GdO<sub>3</sub>Sc (space group P3m1, No. 156)
functional: PBE0
remark: another spin order may be lower
magnetic moment: 7.0 μB per formula unit

PtSi<sub>4</sub>Zr<sub>4</sub> (space group Amm2, No. 38)
functional: DFT (r2SCAN)
magnetic moment: 0.00 μB per formula unit

InFeB2O6 (space group R-3)
functional: mTASK
remark: not the ground state
magnetic moment: 5.0 μB per formula unit

Ag6Co (space group R-3)
functional: DFT (r2SCAN)
remark: another spin order may be lower
magnetic moment: 2.03 μB per formula unit

Bi<sub>2</sub>F<sub>8</sub>Fe (space group C2/m, No. 12)
functional: DFT-PBEsol
remark: other calculations of this phase find no net moment
magnetic moment: 4.00 μB per formula unit

Mn4Ta2O9 (space group P-3c1)
functional: DFT (r2SCAN)
magnetic moment: 0.00 μB per formula unit

MnO<sub>4</sub>Pd (space group C2/m, No. 12)
functional: r2SCAN+U+rVV10
magnetic moment: 0.00 μB per formula unit

PbBrCl (space group P4/nmm)
functional: DFT (r2SCAN)
magnetic moment: 0.00 μB per formula unit

PdSiV (space group Pnma, No. 62)
functional: DFT (r2SCAN)
magnetic moment: 0.00 μB per formula unit

Al<sub>2</sub>As<sub>2</sub>O<sub>7</sub>Rb<sub>2</sub> (space group P-3m1, No. 164)
functional: DFT (r2SCAN)
magnetic moment: 0.00 μB per formula unit

AsCaCu (space group P6<sub>3</sub>/mmc, No. 194)
functional: DFT (r2SCAN)
magnetic moment: 0.00 μB per formula unit

AlBMnO<sub>4</sub> (space group Pnma, No. 62)
functional: r2SCAN+U
magnetic moment: 0.00 μB per formula unit

CdRbTbTe<sub>3</sub> (space group Cmcm, No. 63)
functional: DFT (r2SCAN)
remark: 4f moments left out
magnetic moment: 0.00 μB per formula unit

SeSn (space group I4mm, No. 107)
functional: r2SCAN+rVV10
magnetic moment: 0.00 μB per formula unit

PoTe5 (space group Cmcm)
functional: rev-vdW-DF2
magnetic moment: 0.00 μB per formula unit

CsSeH (space group R3m)
functional: HSE06+D3
magnetic moment: 0.00 μB per formula unit

FeNdO<sub>3</sub> (space group Pnma, No. 62)
functional: PBE+U
remark: in its own antiferromagnetic order; 4f moments left out
magnetic moment: 0.00 μB per formula unit

Co2P (space group Pnma)
functional: DFT (r2SCAN)
magnetic moment: 0.00 μB per formula unit

KLaTe2 (space group R-3m)
functional: r2SCAN+rVV10
magnetic moment: 0.00 μB per formula unit

Ge<sub>8</sub>SiSn (space group I-4, No. 82)
functional: DFT (r2SCAN)
magnetic moment: 0.00 μB per formula unit

Ge<sub>2</sub>Rh<sub>2</sub>U (space group I4/mmm, No. 139)
functional: DFT (r2SCAN)
magnetic moment: 0.00 μB per formula unit

Bi<sub>2</sub>SnTe<sub>4</sub> (space group R-3m, No. 166)
functional: vdW-DF-cx
magnetic moment: 0.00 μB per formula unit

TeF4 (space group P212121)
functional: DFT (r2SCAN)
magnetic moment: 0.00 μB per formula unit

CuNi (space group Pm-3m, No. 221)
functional: HSEsol
remark: another spin order may be lower
magnetic moment: 0.58 μB per formula unit